First-principles data

Compound & Symmetry & Theory & Result \\
\hline
Zr₃Y₄N₈ & P4₁32 & HSE06 & unit cell volume 849.0 Å³; number of atoms in the cell 60 \\
Er₂S₃ & P2₁/m & r2SCAN & volume of the conventional unit cell (20 atoms) 448.4 Å³; volume per atom 22.42 Å³ \\